| formula | symmetry | method | result |
|---|---|---|---|
| strontium magnesium arsenide (Sr3Mg2As4) | C2/m | rev-vdW-DF2 | unit cell volume (18 atoms) 484.4 Å³ |
| CsCl-type ScCu | - | LAK | unit cell volume (Z = 1) 35.36 Å³ |
| Ca2PdAu | P21/m | SevenNet-0 (machine-learned potential) | unit cell volume (8 atoms) 200.1 Å³ |
| calcite lutetium borate | - | LDA | unit cell volume (hexagonal axes, Z = 6) 326.4 Å³; volume per atom 10.88 Å³ |
| TaSbO4 | Pnna | r2SCAN | unit cell volume 328.3 Å³; number of atoms in the cell 24 |
| hafnium tungsten silicide (HfWSi) | Pnma | AM05 | unit cell volume 193.0 Å³; number of formula units Z 4 |
| GeS2 | Fd-3m | r2SCAN | unit cell volume 940.3 Å³; number of atoms in the cell 48 |
| RbSiH3 | P21/m | r2SCAN | unit cell volume 183.1 Å³; number of atoms in the cell 10; volume per atom 18.31 Å³ |
| Zn2Se4O9 | P-1 | r2SCAN | unit cell volume 440.7 Å³; number of formula units Z 2 |
| SnSSe | P63mc | r²SCAN+D3(BJ) | unit cell volume (6 atoms) 147.2 Å³ |
| yttrium aluminum hydride (YAlH6) | R-3m | r2SCAN | unit cell volume (hexagonal axes) 202.3 Å³; number of formula units Z 3 |
| Cu3SbS3 | P21/c | r2SCAN | unit cell volume (Z = 8) 1066 Å³ |
| Ni2CoAl3 | P4/mmm | PET-OMat-S (machine-learned potential) | unit cell volume 71.38 Å³; number of formula units Z 1; volume per atom 11.90 Å³ |
| intermetallic La3Sn | Pm-3m | MACE-MPA-0 (machine-learned potential) | unit cell volume (Z = 1) 128.4 Å³ |
| cesium lithium selenide (CsLiSe2) | I4/mcm | r2SCAN | unit cell volume 528.5 Å³; number of formula units Z 4 |
| RhPtCu4 | P4/mmm | PET-MAD-S 1.6 (machine-learned potential) | unit cell volume (6 atoms) 75.74 Å³; volume per atom 12.62 Å³ |